RbLaAs (space group Imm2)
functional: GGA-PBEsol
cell volume: 385.4 Å³
number of formula units Z: 4
volume per atom: 32.11 Å³

Hf3ZrSi2Te2 (space group P3m1)
functional: HSE06
volume of the conventional unit cell (8 atoms): 172.1 Å³

Ti2CN (space group R-3m)
functional: PET-MAD-S 1.6 (machine-learned potential)
unit cell volume (hexagonal axes): 237.7 Å³
number of atoms in the cell: 24

HgSb2O6 (space group P-31m)
functional: HSE06
unit cell volume (Z = 1): 119.5 Å³

HfSi (space group P63/mmc)
functional: PET-OMAD-S (machine-learned potential)
cell volume (4 atoms): 77.39 Å³

NaUTiO5 (space group C2/c)
functional: r²SCAN+U
unit cell volume: 514.9 Å³
number of atoms in the cell: 32

Nb2MoO6 (space group C2/m)
functional: r²SCAN+U
cell volume V: 196.2 Å³
number of formula units Z: 2

NaHS (space group I4/m)
functional: r²SCAN
volume of the unit cell (Z = 8): 417.5 Å³

Hf2Ti2CN3 (space group R3m)
functional: PET-OMat-S (machine-learned potential)
volume of the conventional unit cell (hexagonal axes): 261.6 Å³
number of atoms in the cell: 24
volume per atom: 10.90 Å³

Pt7AuSn (space group Imm2)
functional: MACE-MPA-0 (machine-learned potential)
cell volume (18 atoms): 294.5 Å³

calcite-type InBO3 (space group R-3c)
functional: WC
volume of the unit cell (hexagonal axes, Z = 6): 313.9 Å³
volume per atom: 10.46 Å³

LiAgGa2Se4 (space group I-4)
functional: HSE06
unit cell volume: 388.5 Å³
number of formula units Z: 2

C7H16ClNO4 (space group P21)
functional: r²SCAN+rVV10
unit cell volume: 465.7 Å³
number of atoms in the cell: 58
volume per atom: 8.030 Å³

Li2Si2O5 (space group I41/a)
functional: GGA-PBEsol
unit cell volume (72 atoms): 1091 Å³

theta-CuAl2 (space group I4/mcm)
functional: PBE0
cell volume V (12 atoms): 176.3 Å³
volume per atom: 14.69 Å³

Cd4Zn6SeS3Te6 (space group Cm)
functional: PET-MAD-S 1.6+D3(BJ) (machine-learned potential)
conventional cell volume: 1080 Å³
number of formula units Z: 2